Q: What does PET-OMat-S (machine-learned potential) give for HfRu2FeC (C2/m)?
A: The cell volume (Z = 2) is 127.9 Å³ and the volume per atom is 12.79 Å³.

Q: What does GGA-PBEsol give for TaTiSi4 (F222, no. 22)?
A: The cell volume is 337.2 Å³ and the number of formula units Z is 4.

Q: What does r2SCAN+rVV10 give for B2 CoGa (Pm-3m, no. 221)?
A: The cell volume is 22.79 Å³ and the number of atoms in the cell is 2.

Task: estimate the r2SCAN+U result for MoPO4 (Cmcm, no. 63).
Answer: cell volume 284.2 Å³, number of atoms in the cell 24 and volume per atom 11.84 Å³

Task: estimate the optB88-vdW result for Ag (R-3m, no. 166).
Answer: cell volume (hexagonal axes) 164.4 Å³ and number of atoms in the cell 9

Task: estimate the r2SCAN+U result for Ba2Mn2O5 (Pbam, no. 55).
Answer: cell volume 254.0 Å³ and number of atoms in the cell 18

Task: estimate the r2SCAN+rVV10 result for HfPbS3Te (P3m1, no. 156).
Answer: cell volume 155.9 Å³ and number of atoms in the cell 6

Task: estimate the GGA-PBEsol result for RbO2Cl (Cmcm, no. 63).
Answer: cell volume 317.4 Å³ and number of atoms in the cell 16